| Formula | Symmetry | System | measured | Method | Remark | Result |
|---|---|---|---|---|---|---|
| interface between Au (111) and BaO-terminated BaSnO3 (001) (cubic perovskite type) | - | - | - | r2SCAN+rVV10 | this method failed a lab check: a work of adhesion's change between two substrates | reversible work per unit area to separate the interface into two free surfaces 0.660 J/m^2; adhesion work (no more than twice the surface energy of the metal) 0.661 J/m^2; contact angle 117 deg |
| K4CoP2S8 | P-1, no. 2 | - | - | r2SCAN+rVV10 | - | net magnetic moment μ 0.0 Bohr magnetons per atom |
| zinc-blende Si0.5Ge0.5 | F-43m, no. 216 | C-for-Si substitution complexed with a Si vacancy defect, ordered arrangement of the alloy atoms | - | HSE06 | C_Si–v_Si(+2) can rearrange into a lower defect; C_Si–v_Si can rearrange into a lower defect; at or just beyond a band edge in HSE06 | (+2/+1) level relative to the valence band maximum -0.07 eV; (+2/+1) level's depth below the conduction band minimum 1.16 eV |
| MgZn2Te3 | Cc, no. 9 | Ga-for-Mg substitution | - | the study of a defect in HSE06 (with r2SCAN+rVV10's lattice and size correction) | - | HSE06 donor charge transition level below the conduction band minimum 0.67 eV; HSE06 defect acceptor level above the VBM 1.92 eV; deepest defect level from the nearest band edge (HSE06) 0.67 eV |
| LaPt3Sb | I4mm | - | - | r²SCAN | - | mean density of states in a window of roughly ±0.4 eV centred on E_F 0.487 states/eV per atom |
| Mg2ZrO4 | C2/m, no. 12 | p-type conduction | - | r2SCAN + SOC | - | thermopower S with 1e+18 carriers/cm³ at 600 K 721 uV/K; thermopower S with 1e+19 carriers/cm³ at 600 K 523 uV/K; thermopower S with 1e+20 carriers/cm³ at 600 K 331 uV/K; thermopower S with 1e+21 carriers/cm³ at 600 K 180 uV/K |
| La12Cu6O25 | C2 | - | - | r2SCAN shifted to the HSE06 gap | - | theoretical excess of the optical onset over the energy gap 0.00 eV; threshold energy for direct absorption of 10 per micrometer 1.31 eV; direct optical absorption coefficient α at λ = 589 nm 37 per μm; ideal PCE at 0.5 μm absorber thickness (direct transitions only) 32.9 % |
| CsCo2P2 | I4/mmm, no. 139 | - | - | vdW-DF3-opt1 | - | volume per atom 19 Å^3/atom |
| Ba6Sc2Ga4O15 | P2/c, no. 13 | - | - | r2SCAN shifted to the HSE06 gap | - | long-wavelength refractive index 1.90; high-frequency dielectric constant ε_∞ 3.60; refractive index n (λ = 589 nm) 1.93; static electronic birefringence 0.029; birefringence Δn at 589 nm 0.031; Abbe number 40 |
| wurtzite-derived magnesium germanium nitride | - | Tb-for-Mg substitution | - | r2SCAN with HSE06 band edges | 4f levels left out | (+1/0) level relative to the valence band maximum 4.09 eV; (+1/0) level's depth below the conduction band minimum 0.05 eV |
| CaMgVI6 | P312 | -1% biaxial strain in the (0001) plane | - | r2SCAN+D3(BJ) | - | lowest zone-centre optic mode frequency (negative when imaginary) 47.94 1/cm |
| Zr2Ni3AuAl2 | P3m1, no. 156 | - | - | r²SCAN | - | modulus of rigidity 75.7 GPa; E-modulus 196 GPa; Poisson's ratio σ 0.29; density ρ 8.19 g/cm3; bulk modulus 159 GPa; A_U 0.08 |
| Ca2AsI | R-3m, no. 166 | at T = 300 K | - | r2SCAN+rVV10 | - | κ_L along a in a single 100 nm grain 2.4 W/(m·K); phonon thermal conductivity in the b direction inside one 100 nm grain 2.4 W/(m·K); single-grain lattice thermal conductivity κ_l (c axis, 100 nm grain) 1.2 W/(m·K) |
| In0.3125Al0.625Ga0.0625As/GaAs0.1875Sb0.8125 on InP(110) | - | - | - | HSE06 + SOC | - | conduction band step from In0.3125Al0.625Ga0.0625As to GaAs0.1875Sb0.8125 0.135 eV; valence band step from GaAs0.1875Sb0.8125 to In0.3125Al0.625Ga0.0625As -1.021 eV; theoretical band gap of In0.3125Al0.625Ga0.0625As 1.511 eV; theoretical band gap of GaAs0.1875Sb0.8125 0.625 eV |
| o-hafnium dioxide | Pca21, no. 29 | (100) in-plane biaxial strain of -1% | unstrained HfO2 (phase not stated): smallest direct gap = 5.9 eV | DD-RSH-CAM | - | theoretical E_g (direct) 7.376 eV |
| Ba2MgGa7 | P-4m2, no. 115 | - | - | r²SCAN | - | elastic stiffness constant C11 84.8 GPa; elastic stiffness constant C12 27.8 GPa; elastic stiffness constant C13 35.6 GPa; elastic stiffness constant C33 83.8 GPa; elastic stiffness constant C44 46.0 GPa; elastic stiffness constant C66 39.0 GPa |
| In3Ga2As2Sb3 | R3m, no. 160 | - | - | AM05 | doubtful: it includes the strain energy of another functional's geometry | heat of formation -0.1 eV/atom |
| Sc5Mg2 | I4/mmm | - | - | r²SCAN | - | bare intraband plasma frequency ħω_p 2.25 eV; minimum unscreened plasma energy over polarizations 0.80 eV; lowest volume plasmon energy E_p 12.55 eV; plasmonic quality factor −ε_1/ε_2 at 633 nm 0.28; opaque-surface solar absorptance α_sol 40 %; light transmittance τ_v of a 10 nm layer 29 % |
| Bi2MgMnO6 | R3, no. 146 | - | - | HSE06, on the structure from r2SCAN+U, of the electrons alone, at long wavelengths | - | refractive index anisotropy (Δn) 0.063; refractive index (RI) 2.455 |
| rock-salt magnesium sulphide | Fm-3m, no. 225 | Sn-for-S substitution | - | r2SCAN, against HSE06's band edges | - | donor ionization energy 1.56 eV; defect acceptor level above the valence band edge 2.75 eV; defect emission peak energy 1.66 eV; classical capture barrier 1.16 eV |
| ordered Hg0.5Zn0.5S | R3m, no. 160 | - | - | AM05 | - | theoretical bandgap energy 0.3 eV |
| Ra2GdTaO6 | Fm-3m, no. 225 | - | - | r2SCAN shifted to the HSE06 gap | - | threshold energy for direct absorption of 10 per micrometer 5.61 eV; direct optical absorption coefficient α at λ = 589 nm 0.00 per μm; ideal PCE at 0.5 μm absorber thickness (direct transitions only) 0.0 % |
| In4NP2Sb | Pm | - | - | GGA-PBEsol | - | theoretical bandgap energy 0.0 eV |
| AuSnAs | C2, no. 5 | - | - | r2SCAN+rVV10 | - | bulk-to-shear modulus ratio 2.13; compressional wave velocity 3.38 km s⁻¹; transverse speed of sound 1.82 km s⁻¹; average sound velocity 2.03 km s⁻¹; T_Debye 208 K; minimum phonon thermal conductivity 0.46 W/(m·K) |
| Ca5InAl2 | I4/mcm, no. 140 | (101) slab, outermost layer half a layer of Ca, subsurface In and, on the other side, outermost layer half a layer of Ca, subsurface Al, Ca and Ca | - | r²SCAN | - | γ_avg 0.77 J/m^2; mean direction-averaged surface stress (tensile positive) 0.0 N/m |
| SrMg2Ga2N4 | Cm | - | - | r²SCAN | - | volume per atom 13 Å^3/atom |
| Cs2NbBr6 | Fm-3m, no. 225 | - | - | r2SCAN+rVV10 | - | magnetization 0.038 T |
| SrNi5Ge3 | Cmcm, no. 63 | - | - | r²SCAN | - | density of states at the Fermi energy 0.48 per eV per atom |
| Cs2Rb3OsO6 | C2/m, no. 12 | - | - | r²SCAN | - | effective electron mass m*_e (∥ [101]) 1.3 m_0; electron m* (∥ b) 4.5 m_0; effective electron mass at 5° to the [10−1] direction 14 m_0 |
| YCuPH | P4/nmm, no. 129 | - | - | r²SCAN | - | minimum yttrium–hydrogen bond distance d_min 2.32 Å; minimum copper–phosphorus bond distance d_min 2.39 Å |
| Heusler HfPd2Al | Fm-3m | - | - | LDA | doubtful: it includes the strain energy of another functional's geometry | heat of formation -0.9 eV/atom |
| 3C-SiC | F-43m | Na on Si's site | - | DD-RSH-CAM | further charges may be stable | (0/−1) level relative to the valence band maximum 1.91 eV; (0/−1) level's depth below the conduction band minimum 0.54 eV; (−1/−2) level relative to the valence band maximum 2.19 eV; (−1/−2) level's depth below the conduction band minimum 0.26 eV |